Crystal  Functional  Magnetic ions' share of the states at the poorer edge of the gap by DMFT, taken as 0 if there is no gap or a wide band sets it [%]
CsCl-type nickel monoaluminide  r2SCAN+DMFT at 600 K with a fixed double counting  0.00